When ZrTa₂N (#129) is calculated with r²SCAN, the cell volume is 123.2 Å³ and the number of formula units Z is 2.